Task: estimate the PBEsol result for monoclinic AlGaNb<sub>2</sub>O<sub>8</sub> in Cm, #8.
Answer: unit cell volume 290.5 Å³ and number of formula units Z 2

Q: What does SevenNet-l3i5 (machine-learned potential) give for monoclinic NaLa<sub>2</sub>RuO<sub>6</sub> in C2/m, #12 (remark: not the ground state)?
A: The unit cell volume (Z = 2) is 274.8 Å³.

Q: What does SG4 give for monoclinic Rb<sub>2</sub>Li<sub>2</sub>ThO<sub>4</sub> in C2/m, #12?
A: The unit cell volume (Z = 2) is 287.6 Å³ and the volume per atom is 15.98 Å³.

Task: estimate the HSE06 result for orthorhombic bismuth tungstate in Aea2, #41.
Answer: unit cell volume (Z = 4) 508.7 Å³ and volume per atom 14.13 Å³

Q: What does GFN1-xTB (tight binding) give for Al₄GaInP₆ in No. 156?
A: The unit cell volume is 268.3 Å³, the number of formula units Z is 1 and the volume per atom is 22.36 Å³.

Q: What does r2SCAN give for tetragonal AgBaTeF in P4/nmm, #129?
A: The unit cell volume is 200.6 Å³ and the number of atoms in the cell is 8.

Q: What does r2SCAN give for cubic V<sub>12</sub>CoPd<sub>3</sub> in Fm-3, #202?
A: The unit cell volume is 855.4 Å³ and the number of atoms in the cell is 64.

Task: estimate the r2SCAN result for orthorhombic AuVO<sub>3</sub> in Pbcm, #57.
Answer: unit cell volume 327.2 Å³ and number of formula units Z 4

Task: estimate the r2SCAN result for tetragonal LaCuSb<sub>2</sub> in P4/nmm, #129.
Answer: unit cell volume 201.0 Å³ and number of atoms in the cell 8

Task: estimate the r2SCAN result for tetragonal Fe<sub>2</sub>Ni<sub>9</sub>Cu in P4/mmm, #123.
Answer: unit cell volume 129.5 Å³ and number of atoms in the cell 12

Q: What does r2SCAN+rVV10 give for InOF in R-3m?
A: The unit cell volume (hexagonal axes) is 232.0 Å³ and the number of formula units Z is 6.

Q: What does AM05 give for rhombohedral cadmium metasilicate in R32, #155?
A: The unit cell volume (hexagonal axes, 30 atoms) is 309.7 Å³.

Task: estimate the r2SCAN result for rhombohedral Y<sub>3</sub>PdAu in R3, #146.
Answer: unit cell volume (hexagonal axes, 45 atoms) 1136 Å³

Task: estimate the N12 result for tetragonal BeCd<sub>3</sub>Se<sub>4</sub> in I-42m, #121.
Answer: unit cell volume (16 atoms) 397.5 Å³

Task: estimate the vdW-DF3-opt2 result for cubic Ag<sub>4</sub>I<sub>3</sub>Cl in Pm-3m, #221.
Answer: unit cell volume (8 atoms) 211.5 Å³

Q: What does PET-OMat-S (machine-learned potential) give for monoclinic AuAlSe<sub>2</sub> in C2/c, #15?
A: The unit cell volume is 366.3 Å³ and the number of formula units Z is 4.

Task: estimate the LDA result for α-AgGaO2 in R-3m.
Answer: unit cell volume (hexagonal axes) 140.4 Å³, number of formula units Z 3 and volume per atom 11.70 Å³

Q: What does MACE-MPA-0 (machine-learned potential) give for tetragonal MnFeNi<sub>2</sub> in P4/mmm, #123?
A: The unit cell volume (4 atoms) is 46.28 Å³ and the volume per atom is 11.57 Å³.

Task: estimate the r2SCAN result for tetragonal Ti<sub>2</sub>Co<sub>2</sub>Pt<sub>2</sub>ZnAl in P-4m2, #115.
Answer: unit cell volume (Z = 1) 110.7 Å³ and volume per atom 13.84 Å³

Q: What does PET-OMat-S (machine-learned potential) give for tetragonal Ba<sub>2</sub>PdS in P4/mmm, #123?
A: The unit cell volume is 137.4 Å³ and the number of atoms in the cell is 4.

Q: What does r2SCAN give for Sr₂ErCu₂GaO₇ in No. 46?
A: The unit cell volume (52 atoms) is 666.1 Å³.

Q: What does r2SCAN give for rhombohedral PbZn<sub>2</sub>O<sub>4</sub> in R-3, #148?
A: The unit cell volume (hexagonal axes, Z = 18) is 1816 Å³ and the volume per atom is 14.41 Å³.

Task: estimate the PBE result for orthorhombic Sr<sub>2</sub>TiSnO<sub>6</sub> in Pmm2, #25.
Answer: unit cell volume (Z = 1) 131.2 Å³ and volume per atom 13.12 Å³

Task: estimate the PBE+U result for monoclinic Mg<sub>2</sub>TiFe<sub>3</sub>O<sub>8</sub> in C2/c, #15.
Answer: unit cell volume (56 atoms) 628.9 Å³

Q: What does r2SCAN give for trigonal Ru<sub>3</sub>Ge<sub>2</sub> in P-3m1, #164?
A: The unit cell volume (Z = 1) is 75.10 Å³ and the volume per atom is 15.02 Å³.

Q: What does PET-MAD-S 1.6 (machine-learned potential) give for TaGe2 in P6222?
A: The unit cell volume is 143.3 Å³, the number of atoms in the cell is 9 and the volume per atom is 15.92 Å³.

Q: What does r2SCAN give for monoclinic LiAu<sub>2</sub>RhO<sub>4</sub> in P2/m, #10?
A: The unit cell volume (Z = 1) is 95.28 Å³.

Q: What does HSEsol give for ZrSi2 in Cmcm?
A: The unit cell volume is 194.9 Å³, the number of atoms in the cell is 12 and the volume per atom is 16.24 Å³.

Task: estimate the r2SCAN+rVV10 result for cubic InAl<sub>3</sub>Sb<sub>4</sub> in P-43m, #215.
Answer: unit cell volume 243.5 Å³ and number of formula units Z 1

Task: estimate the PBE+D3(BJ) result for SbAsP2 in P1.
Answer: unit cell volume (4 atoms) 85.31 Å³

Task: estimate the PET-OMat-S (machine-learned potential) result for Fe3CoPdNi in P4mm.
Answer: unit cell volume (6 atoms) 74.08 Å³

Q: What does PBEsol give for rhombohedral CdZn<sub>6</sub>O<sub>7</sub> in R3m, #160?
A: The unit cell volume (hexagonal axes, Z = 3) is 516.6 Å³.